First-principles data

CsNaLi3Cl5 (space group Pm, #6)
functional: a learned potential, harmonic, on a structure that the potential relaxed and DFT didn't
ratio of the lowest phonon gap's upper edge to its lower (1 if there is no gap) by a learned potential: 1.18
zero-point energy by a learned potential: 33.8 meV per atom
vibrational entropy at 298 K by a learned potential: 342 J/(mol K)